## Li4TeO4 in Cm
r²SCAN results
net magnetic moment: 0.00 μB/formula unit

## TiNb2Co6Ga3 in Immm
r2SCAN+rVV10 results
remark: another spin order may be lower
net magnetic moment: 5.00 μB/formula unit

## Ba2IrNi in R3m
optB88-vdW results
net magnetic moment: 0.00 μB/formula unit

## Sc3Ni2ZnAl3 in P-62m
r²SCAN results
net magnetic moment: 0.00 μB/formula unit

## MnS in P4_2/mnm
DFT-LDA results
remark: not the ground state
net magnetic moment: 4.68 μB/formula unit

## Ta2AlC in P6_3/mmc
DFT-LDA results
net magnetic moment: 0.00 μB/formula unit

## Cs2Cu2ThS4 in C2/m
r²SCAN results
net magnetic moment: 0.00 μB/formula unit

## CsTi3O6 in C2/m
r²SCAN results
remark: the magnetic order is undecided
net magnetic moment: 1.0 μB/formula unit

## NiCo4Te10 in C2/m
r²SCAN results
net magnetic moment: 0.00 μB/formula unit

## Ba4P in Fdd2
r²SCAN results
net magnetic moment: 0.93 μB/formula unit

## KMgBi in P4/nmm
r²SCAN results
net magnetic moment: 0.00 μB/formula unit

## Cs2InF6 in P6_3mc
r²SCAN results
net magnetic moment: 1.00 μB/formula unit